Calculated properties

According to r2SCAN+U, garnet-type Co₃Al₂Si₃O₁₂ has a separation of the two highest valence bands in the VBM spin channel of 0.32 eV.